First-principles data

[r²SCAN] SrCaAg2 in Pmma, No. 51: energy above the hull (EAH) = 9 meV atom⁻¹, cohesive energy of the solid = 2.69 eV/atom, D(EF) = 0.62 per eV per atom, γ_bare = 5.88 mJ/(mol K²), volumetric mass density = 4.87 g/cm^3
[r²SCAN] Zn4Ga in C2/m, No. 12: energy above the hull (EAH) = 47 meV atom⁻¹, cohesive energy of the solid = 1.70 eV/atom, D(EF) = 0.23 per eV per atom, γ_bare = 2.75 mJ/(mol K²), volumetric mass density = 7.17 g/cm^3
[r²SCAN] Ca2Au4ZnSi3 in P-4m2, No. 115: energy above the hull (EAH) = 6 meV atom⁻¹, cohesive energy of the solid = 3.85 eV/atom, D(EF) = 0.37 per eV per atom, γ_bare = 8.6 mJ/(mol K²), volumetric mass density = 8.85 g/cm^3, E_form (SOC) = -0.548 eV/atom
[r²SCAN] Mg4NiPt15 in P4/mmm: energy above the hull (EAH) = 4 meV atom⁻¹, cohesive energy of the solid = 5.35 eV/atom, D(EF) = 0.90 per eV per atom, γ_bare = 42.4 mJ/(mol K²), volumetric mass density = 17.09 g/cm^3, E_form (SOC) = -0.493 eV/atom
[r²SCAN] Nb6CrRh in I4/mmm: energy above the hull (EAH) = 109 meV atom⁻¹, cohesive energy of the solid = 6.00 eV/atom, D(EF) = 0.69 per eV per atom, γ_bare = 12.96 mJ/(mol K²), volumetric mass density = 8.87 g/cm^3
[r²SCAN] Hf5AgSn3 in P6_3/mcm, No. 193: energy above the hull (EAH) = 28 meV atom⁻¹, cohesive energy of the solid = 5.30 eV/atom, D(EF) = 0.62 per eV per atom, γ_bare = 13.05 mJ/(mol K²), volumetric mass density = 11.91 g/cm^3, E_form (SOC) = -0.359 eV/atom
[r²SCAN] FePt2Cu in R-3m, No. 166: energy above the hull (EAH) = 125 meV atom⁻¹, cohesive energy of the solid = 5.18 eV/atom, D(EF) = 0.56 per eV per atom, γ_bare = 5.32 mJ/(mol K²), volumetric mass density = 15.32 g/cm^3, E_form (SOC) = -0.190 eV/atom [experiment: FePt2Cu (tulameenite, P4/mmm): density = 14.9 g/cm³]
[r²SCAN] Mo5Al22 in Fdd2, No. 43: energy above the hull (EAH) = 7 meV atom⁻¹, cohesive energy of the solid = 4.25 eV/atom, D(EF) = 0.14 per eV per atom, γ_bare = 8.9 mJ/(mol K²), volumetric mass density = 4.35 g/cm^3
[r²SCAN] Ti2NbP in Cmcm, No. 63: energy above the hull (EAH) = 0.0 meV atom⁻¹, cohesive energy of the solid = 5.68 eV/atom, D(EF) = 0.62 per eV per atom, γ_bare = 5.80 mJ/(mol K²), volumetric mass density = 5.86 g/cm^3
[r²SCAN+U] Na3Ni2HfO6 in C2/m: energy above the hull (EAH) = 47 meV atom⁻¹, D(EF) = 0.17 per eV per atom, γ_bare = 4.9 mJ/(mol K²), volumetric mass density = 5.88 g/cm^3, E_form (SOC) = -2.072 eV/atom
[r²SCAN] Nb5Ag in Cmmm, No. 65: energy above the hull (EAH) = 125 meV atom⁻¹, cohesive energy of the solid = 5.71 eV/atom, D(EF) = 0.89 per eV per atom, γ_bare = 12.60 mJ/(mol K²), volumetric mass density = 8.88 g/cm^3
[r²SCAN] Hf2MoGa in P4/mmm, No. 123: energy above the hull (EAH) = 21 meV atom⁻¹, cohesive energy of the solid = 5.67 eV/atom, D(EF) = 0.52 per eV per atom, γ_bare = 4.88 mJ/(mol K²), volumetric mass density = 11.86 g/cm^3, E_form (SOC) = -0.377 eV/atom
[r²SCAN] BaMg2PdAl in P4/mmm, No. 123: energy above the hull (EAH) = 68 meV atom⁻¹, cohesive energy of the solid = 3.02 eV/atom, D(EF) = 0.26 per eV per atom, γ_bare = 3.10 mJ/(mol K²), volumetric mass density = 4.12 g/cm^3
[r²SCAN] MnCoIrAl in F-43m: energy above the hull (EAH) = 21 meV atom⁻¹, cohesive energy of the solid = 5.26 eV/atom, D(EF) = 0.30 per eV per atom, γ_bare = 2.80 mJ/(mol K²), volumetric mass density = 10.63 g/cm^3, E_form (SOC) = -0.584 eV/atom
[r²SCAN] SrPd3P in P4mm, No. 99: energy above the hull (EAH) = 15 meV atom⁻¹, cohesive energy of the solid = 4.34 eV/atom, D(EF) = 0.36 per eV per atom, γ_bare = 4.25 mJ/(mol K²), volumetric mass density = 7.70 g/cm^3
[r²SCAN] Zr5Fe4Ag in P4/mmm, No. 123: energy above the hull (EAH) = 111 meV atom⁻¹, cohesive energy of the solid = 5.04 eV/atom, D(EF) = 0.54 per eV per atom, γ_bare = 12.7 mJ/(mol K²), volumetric mass density = 7.66 g/cm^3
[r²SCAN+rVV10] Eu2O(OH)2 in P-3m1, No. 164: energy above the hull (EAH) = 98 meV atom⁻¹, cohesive energy of the solid = 4.81 eV/atom, D(EF) = 0.17 per eV per atom, γ_bare = 2.73 mJ/(mol K²), volumetric mass density = 6.25 g/cm^3
[r²SCAN] MgRh2Ir in Imm2, No. 44: energy above the hull (EAH) = 7 meV atom⁻¹, cohesive energy of the solid = 5.20 eV/atom, D(EF) = 0.56 per eV per atom, γ_bare = 5.28 mJ/(mol K²), volumetric mass density = 12.34 g/cm^3, E_form (SOC) = -0.271 eV/atom
[r²SCAN] ZrTiAs in I4/mmm, No. 139: energy above the hull (EAH) = 0.0 meV atom⁻¹, cohesive energy of the solid = 5.51 eV/atom, D(EF) = 0.46 per eV per atom, γ_bare = 3.27 mJ/(mol K²), volumetric mass density = 6.69 g/cm^3
[r²SCAN] Cr2RhIr in Pmm2, No. 25: energy above the hull (EAH) = 0.0 meV atom⁻¹, cohesive energy of the solid = 5.09 eV/atom, D(EF) = 0.70 per eV per atom, γ_bare = 6.60 mJ/(mol K²), volumetric mass density = 12.31 g/cm^3, E_form (SOC) = -0.207 eV/atom
[r²SCAN] ZrNi5P in P4/mmm, No. 123: energy above the hull (EAH) = 98 meV atom⁻¹, cohesive energy of the solid = 5.08 eV/atom, D(EF) = 0.50 per eV per atom, γ_bare = 8.19 mJ/(mol K²), volumetric mass density = 7.96 g/cm^3
[r²SCAN] NiCoSb2S2 in P2_1, No. 4: energy above the hull (EAH) = 20 meV atom⁻¹, cohesive energy of the solid = 3.74 eV/atom, D(EF) = 0.17 per eV per atom, γ_bare = 2.46 mJ/(mol K²), volumetric mass density = 6.87 g/cm^3, E_form (SOC) = -0.342 eV/atom
[r²SCAN] Hf3RuGa3 in Cmcm, No. 63: energy above the hull (EAH) = 74 meV atom⁻¹, cohesive energy of the solid = 5.42 eV/atom, D(EF) = 0.48 per eV per atom, γ_bare = 7.98 mJ/(mol K²), volumetric mass density = 11.43 g/cm^3, E_form (SOC) = -0.575 eV/atom
[r²SCAN] Zr3Au4Al2 in C2/m, No. 12: energy above the hull (EAH) = 27 meV atom⁻¹, cohesive energy of the solid = 4.86 eV/atom, D(EF) = 0.45 per eV per atom, γ_bare = 9.45 mJ/(mol K²), volumetric mass density = 11.27 g/cm^3, E_form (SOC) = -0.682 eV/atom
[r²SCAN] CaMg3Ni2 in P6/mmm: energy above the hull (EAH) = 104 meV atom⁻¹, cohesive energy of the solid = 2.80 eV/atom, D(EF) = 0.58 per eV per atom, γ_bare = 8.16 mJ/(mol K²), volumetric mass density = 3.30 g/cm^3
[r²SCAN] Zr6VRu5 in Immm: energy above the hull (EAH) = 4 meV atom⁻¹, cohesive energy of the solid = 6.46 eV/atom, D(EF) = 0.34 per eV per atom, γ_bare = 9.6 mJ/(mol K²), volumetric mass density = 8.69 g/cm^3
[r²SCAN] Mn2Pd3Pt7 in Fmmm: energy above the hull (EAH) = 36 meV atom⁻¹, cohesive energy of the solid = 5.19 eV/atom, D(EF) = 1.06 per eV per atom, γ_bare = 30.0 mJ/(mol K²), volumetric mass density = 16.53 g/cm^3, E_form (SOC) = -0.307 eV/atom
[r²SCAN] V8C7 in P4_332, No. 212: energy above the hull (EAH) = 3 meV atom⁻¹, cohesive energy of the solid = 6.69 eV/atom, D(EF) = 0.51 per eV per atom, γ_bare = 18.1 mJ/(mol K²), volumetric mass density = 5.71 g/cm^3 [experiment: density = 5480 kg/m³ (cubic)]
[r²SCAN] Eu2PtH4 in I4/mmm, No. 139: energy above the hull (EAH) = 0.0 meV atom⁻¹, cohesive energy of the solid = 3.52 eV/atom, D(EF) = 0.67 per eV per atom, γ_bare = 11.13 mJ/(mol K²), volumetric mass density = 8.88 g/cm^3, E_form (SOC) = -0.745 eV/atom
[r²SCAN] Y10Au3As8O10 in I4, No. 79: energy above the hull (EAH) = 1 meV atom⁻¹, cohesive energy of the solid = 5.80 eV/atom, D(EF) = 0.05 per eV per atom, γ_bare = 3.7 mJ/(mol K²), volumetric mass density = 6.57 g/cm^3, E_form (SOC) = -2.486 eV/atom
[r²SCAN+U] quadruple perovskite Cu3Mn4ThO12: energy above the hull (EAH) = 0.0 meV atom⁻¹, D(EF) = 0.20 per eV per atom, γ_bare = 9.4 mJ/(mol K²), volumetric mass density = 6.94 g/cm^3, E_form (SOC) = -1.952 eV/atom
[r²SCAN] ScSn2 in Cmmm: energy above the hull (EAH) = 44 meV atom⁻¹, cohesive energy of the solid = 3.95 eV/atom, D(EF) = 0.38 per eV per atom, γ_bare = 2.73 mJ/(mol K²), volumetric mass density = 6.58 g/cm^3, E_form (SOC) = -0.429 eV/atom